Computed values

## tetragonal Sr2Pd4AgSb3 (space group P-4m2, no. 115)
r²SCAN results
CIELAB lightness: 75
a*: 4
b*: 10
colour coordinate C* (CIELAB): 11